DFT results

With MACE-MPA-0 (machine-learned potential), we obtain for tetragonal Ag2 Ga1 Lu1 S4 (I-4) a unit cell volume of 389.5 Å³ and a number of atoms in the cell of 16.

Calculations on monoclinic silver indium ditelluride (P2_1) with DFT-r2SCAN yield a unit cell volume of 548.0 Å³, a number of atoms in the cell of 16 and a volume per atom of 34.25 Å³.

Calculations on trigonal Al1 Ga1 N1 P1 (P3m1) with DFT-PBE yield a unit cell volume (Z = 1) of 62.91 Å³ and a volume per atom of 15.73 Å³.

Calculations on cubic trigermanium tetranitride (I-43d) with PET-OMAD-S (machine-learned potential) yield a unit cell volume (28 atoms) of 315.8 Å³ and a volume per atom of 11.28 Å³.

Calculations on tetragonal Fe2 In1 Y3 (P4/mmm) with DFT-PBEsol yield a unit cell volume (6 atoms) of 126.4 Å³.

Calculations on tetragonal Ge5 K1 Ni5 Sr2 (P4/nmm) with DFT-PBEsol yield a unit cell volume (Z = 2) of 513.0 Å³.

Calculations on tetragonal Hf3 Nb1 O8 (I-42m) with revPBE yield a unit cell volume of 275.6 Å³ and a number of atoms in the cell of 24.

Calculations on V2Mn3Al (P-3m1) with DFT-r2SCAN yield a unit cell volume (6 atoms) of 81.30 Å³ and a volume per atom of 13.55 Å³.

Calculations on PtSe2Br6 (P-1) with rev-vdW-DF2 yield a unit cell volume (Z = 1) of 280.9 Å³.

Calculations on tetragonal I4 In2 Se1 (I4/mmm) with LAK yield a unit cell volume of 631.4 Å³ and a number of formula units Z of 2.

Calculations on Y2H2TeSe3 (Pm) with PET-OMAD-S+D3(BJ) (machine-learned potential) yield a unit cell volume of 184.4 Å³, a number of atoms in the cell of 8 and a volume per atom of 23.05 Å³.

Calculations on Nd5CuBi3 (P63/mcm) with r2SCAN+rVV10 yield a unit cell volume of 518.4 Å³ and a number of atoms in the cell of 18.